First-principles data

- Ba2BiBr (space group R-3m): HSE06 volume of the unit cell (hexagonal axes, Z = 3) 526.5 Å³
- Ba$_2$Pt$_4$InBi$_3$ (space group P$\bar{4}$m2): r2SCAN+rVV10 volume of the unit cell 255.1 Å³, number of atoms in the cell 10, volume per atom 25.51 Å³